Simulation summary

BiSnSbO6 (#163) / r²SCAN / mean LO phonon frequency ω_LO: 54 meV
stannite-type Cu2ZnGeSe4, Al_Zn, in the growth that favours it most / r2SCAN with HSE06 band edges / E_form (E_F at midgap): 0.42 eV